formula  space group  theory  ⟨d⟩ from the Na site to its 8 NNs [Å]
monoclinic Na2Li2PtO4  C2/m, #12  DFT-r2SCAN  2.576